DFT results

Calculations on NdMnO$_3$ (neodymium manganite) [No. 62] (at T = 600 K) with r2SCAN+U yield a lattice thermal conductivity κ$_L$ of an individual 100 nm crystallite along the a axis of 2.4 W/m·K, a lattice thermal conductivity along the b axis within a single 100 nm grain of 3.5 W/m·K and a phonon thermal conductivity in the c direction inside one 100 nm grain of 2.6 W/m·K.
With r2SCAN+rVV10, we obtain for Cr(110)/NaTaO$_3$(120) an interfacial distance of 1.22 angstrom.